Simulation summary

Formula, Space group, Functional, N(EF) including spin-orbit coupling [per eV per atom]
AuCuZr6, Pm-3, DFT-r2SCAN, 1.17
Sc6AuS4, Cmcm, DFT-r2SCAN, 0.55
ScBa2TeO6, Fm-3m, DFT-r2SCAN, 0.29
Ga2AuSrGe, Imm2, DFT-r2SCAN, 0.32
Ag5PtMg6, Cmmm, DFT-r2SCAN, 0.30
La6Te3SeS2, C2/m, r2SCAN+rVV10, 0.34
BiSn4, P21/c, r2SCAN+rVV10, 0.49
AuSr2As, Amm2, r2SCAN+rVV10, 0.09
Sn2PdTi6, P-62m, DFT-r2SCAN, 0.65
SnLa6P2Se3, C2/m, r2SCAN+rVV10, 0.35